First-principles data

Crystal, Space group, Case, Theory, Result
Cu2ZnTiS4, #121, -, r2SCAN shifted to the HSE06 gap, calculated onset above band gap 0.27 eV; onset of direct absorption at 10 per μm 2.33 eV; direct absorption at 589 nm 3.5 per μm; efficiency of an ideal solar cell 0.5 μm thick by direct absorption 20.3 %
TaMoO4, #65, -, r2SCAN meta-GGA, magnetic moment 0.00 μB/atom
amorphous Si0.53Sr0.39Ti0.08O1.61, -, -, a learned potential, density 3.327 g/cm³; number density 66.481 atoms/nm³; mean coordination of the cations 5.215
silicon(IV) sulfide (SiS2), #14, cell parameters taken from GeS2, rVV10, lowest optical phonon at the zone centre (negative if imaginary) 19.14 cm⁻¹
ScPd6Si4, #187, -, r2SCAN meta-GGA, states at the Fermi level 0.36 per eV per atom
Nb3SI3Br3Cl, #156, -, r2SCAN+rVV10, electron effective mass 2.40 m_e
V13Al3, #38, -, r2SCAN + spin-orbit coupling, magnetic anisotropy energy 0.0031 meV per magnetic atom; spin magnetisation 0.06 T
Ca2CoRh2Ir2B4, #69, -, r2SCAN meta-GGA, nearest neighbours (Co–B) 2.03 Å; nearest neighbours (Ir–B) 2.13 Å; nearest neighbours (Rh–B) 2.21 Å; nearest neighbours (Ca–B) 2.95 Å
Ca3AlP3, Pnma, "Nd on Ca's site, site 4c at 0.07 0.25 0.1, in the growth that favours it most", r2SCAN with HSE06 band edges, formation energy with Fermi level in mid gap 0.02 eV
Pd6AlSe2, #107, -, r2SCAN meta-GGA, mean Bader basin volume (Pd) 16.9 Å³; mean Bader basin volume (Al) 7.1 Å³; mean Bader basin volume (Se) 22.0 Å³
C14H18N2S6, #2, -, r2SCAN+rVV10 shifted to the HSE06 gap, refractive index at long wavelengths 2.25; electronic permittivity 5.05; birefringence at long wavelengths 0.944; birefringence at 589 nm 3.606; onset of direct absorption at 1 per μm 1.79 eV
YHfRh2, #123, -, r2SCAN meta-GGA, "electrons per atom (filled shells, Y 4d) 2.1; band centre from the Fermi level (filled shells, Y 4d) -3.08 eV; electrons per atom (filled shells, Hf 5d) 2.7; band centre from the Fermi level (filled shells, Hf 5d) -2.92 eV; electrons per atom (filled shells, Rh 4d) 8.3; band centre from the Fermi level (filled shells, Rh 4d) -2.98 eV"